At the r2SCAN level, yttrium bismuth molybdenum nitride (Y3BiMo4N12) in C2, #5 shows an avg. distance from Y to its 6 NNs of 2.416 Å and an avg. distance from Bi to its 6 NNs of 2.429 Å.